Task: estimate the AM05 result for NiAs-type barium monoxide (P6_3/mmc, #194) (+2% biaxial strain in the (10-10) plane).
Answer: lowest Γ-point phonon frequency excluding acoustic modes (imaginary reported as negative) 77.37 cm⁻¹